According to r²SCAN, Pu3InK2O12 (C2, no. 5) has a net spin moment (with spin-orbit coupling) of 4.72 μB per formula unit.
According to r2SCAN+rVV10, La5Ge2Bi2 (Cmce) has a net spin moment (with spin-orbit coupling) of 0.78 μB per formula unit.
According to r²SCAN, Sn2La4N (P2_1/m, no. 11) has a net spin moment (with spin-orbit coupling) of 0.84 μB per formula unit.
According to r²SCAN, NpCdRb2O6 (Fm-3m, no. 225) has a net spin moment (with spin-orbit coupling) of 0.32 μB per formula unit.